First-principles data

ordered Rb0.5Na0.5MgAs in P4mm, no. 99 | DFT (PBEsol) | calculated Eg^dir: 0.841 eV
InCu4La in F-43m, no. 216 | hybrid DFT (HSE06) | calculated Eg^dir: 0.674 eV | hole effective mass (harmonic mean over directions): 0.171 m₀